DFT results

With r2SCAN with independent particles and HSE06's gap, at long wavelengths, we obtain for KYGeS4 [P21, #4] a static birefringence Δn (IPA) of 0.106 and a zero-frequency IPA refractive index n(0) of 2.17.